Calculated properties

crystal  space group  system  method  remark  result
Sr2Pd3Pt  R-3m  -  DFT-r2SCAN  metallic, and in good metals electrons carry most of the heat  Wiedemann–Franz electronic thermal conductivity at 300 K 29 W m-1 K-1; Pugh ratio (K/G) 2.62; longitudinal wave speed c_L 4.00 km s⁻¹; shear-wave speed c_s 2.01 km s⁻¹; average elastic wave velocity v_m 2.25 km s⁻¹; Debye temperature (Θ_D) 247 K; κ_ph,min 0.60 W m-1 K-1
Mn₅Nb₄Ti  No. 123  -  DFT-r2SCAN  metallic, and in good metals electrons carry most of the heat  Wiedemann–Franz electronic thermal conductivity at 300 K 120 W m-1 K-1; Pugh ratio (K/G) 2.19; longitudinal wave speed c_L 6.59 km s⁻¹; shear-wave speed c_s 3.51 km s⁻¹; average elastic wave velocity v_m 3.92 km s⁻¹; Debye temperature (Θ_D) 485 K; κ_ph,min 1.3 W m-1 K-1
G-phase Al₁₆Ni₇Ti₆  -  -  DFT-r2SCAN  metallic, and in good metals electrons carry most of the heat  Wiedemann–Franz electronic thermal conductivity at 300 K 12 W m-1 K-1; Pugh ratio (K/G) 1.39; longitudinal wave speed c_L 7.79 km s⁻¹; shear-wave speed c_s 4.72 km s⁻¹; average elastic wave velocity v_m 5.21 km s⁻¹; Debye temperature (Θ_D) 645 K; κ_ph,min 1.7 W m-1 K-1
Ti3Ir2Ga3  P-62m  -  DFT-r2SCAN  metallic, and in good metals electrons carry most of the heat  Wiedemann–Franz electronic thermal conductivity at 300 K 8.6 W m-1 K-1; Pugh ratio (K/G) 2.13; longitudinal wave speed c_L 5.22 km s⁻¹; shear-wave speed c_s 2.80 km s⁻¹; average elastic wave velocity v_m 3.13 km s⁻¹; Debye temperature (Θ_D) 372 K; κ_ph,min 0.96 W m-1 K-1
Ta3Si  P42/n  at 300 K  DFT-r2SCAN  metallic, and in good metals electrons carry most of the heat; the lattice part leaves out scattering by electrons, so may be too high  electronic thermal conductivity at 300 K from the Wiedemann–Franz law (PBEsol) 5.5 W m-1 K-1; κ_ph ∥ a 11 W m-1 K-1; κ_ph ∥ b 11 W m-1 K-1; lattice thermal conductivity along the c axis 13 W m-1 K-1
VIr3  Pm-3m  at 300 K  DFT-r2SCAN  metallic, and in good metals electrons carry most of the heat; the lattice part leaves out scattering by electrons, so may be too high  Wiedemann–Franz electronic thermal conductivity at 300 K 67 W m-1 K-1; κ_ph 13 W m-1 K-1; lattice thermal conductivity κ_pure of isotopically pure material 13 W m-1 K-1; lattice thermal conductivity at a grain size of 100 nm 10 W m-1 K-1; thermal diffusivity α (lattice only) 4.5 mm²/s; isochoric heat capacity per unit volume 2.84 MJ/(m³ K); heat-capacity-weighted anharmonic linewidth (% of frequency) 0.91
Ca2Pd2In  C2/c  -  DFT-r2SCAN  metallic, and in good metals electrons carry most of the heat  Wiedemann–Franz electronic thermal conductivity at 300 K 37 W m-1 K-1; Pugh ratio (K/G) 2.45; longitudinal wave speed c_L 4.09 km s⁻¹; shear-wave speed c_s 2.10 km s⁻¹; average elastic wave velocity v_m 2.35 km s⁻¹; Debye temperature (Θ_D) 247 K; κ_ph,min 0.57 W m-1 K-1
V7Ru  Im-3m  -  DFT-r2SCAN  metallic, and in good metals electrons carry most of the heat  Wiedemann–Franz electronic thermal conductivity at 300 K 21 W m-1 K-1; longitudinal wave speed c_L 5.93 km s⁻¹; κ_ph,min 1.0 W m-1 K-1
Co₂LaB₂  No. 139  -  DFT-r2SCAN  metallic, and in good metals electrons carry most of the heat  Wiedemann–Franz electronic thermal conductivity at 300 K 32 W m-1 K-1; Pugh ratio (K/G) 1.65; longitudinal wave speed c_L 6.10 km s⁻¹; shear-wave speed c_s 3.53 km s⁻¹; average elastic wave velocity v_m 3.92 km s⁻¹; Debye temperature (Θ_D) 494 K; κ_ph,min 1.3 W m-1 K-1
In₃Au₃Sr  No. 59  -  DFT-r2SCAN  metallic, and in good metals electrons carry most of the heat  Wiedemann–Franz electronic thermal conductivity at 300 K 33 W m-1 K-1; Pugh ratio (K/G) 3.23; longitudinal wave speed c_L 3.15 km s⁻¹; shear-wave speed c_s 1.47 km s⁻¹; average elastic wave velocity v_m 1.66 km s⁻¹; Debye temperature (Θ_D) 172 K; κ_ph,min 0.41 W m-1 K-1
Al₂Y₄O  No. 139  -  DFT-r2SCAN  metallic, and in good metals electrons carry most of the heat  electronic thermal conductivity at 300 K from the Wiedemann–Franz law (PBEsol) 8.3 W m-1 K-1; Pugh ratio (K/G) 1.72; longitudinal wave speed c_L 5.49 km s⁻¹; shear-wave speed c_s 3.14 km s⁻¹; average elastic wave velocity v_m 3.49 km s⁻¹; Debye temperature (Θ_D) 360 K; κ_ph,min 0.78 W m-1 K-1